DFT results

At the Boltzmann equation in PET-MAD, on a structure that the potential relaxed and DFT didn't level, CsRbZnSnTe4 in C2/c (temperature: 300) shows a MLIP-BTE average phonon linewidth normalized by frequency at 300 K of 10.33 %.
According to Boltzmann equation in PET-OMat, on a structure that the potential relaxed and DFT didn't, Cu2MnS2 in Cc (temperature: 300) has a MLIP-BTE average phonon linewidth normalized by frequency at 300 K of 4.64 %.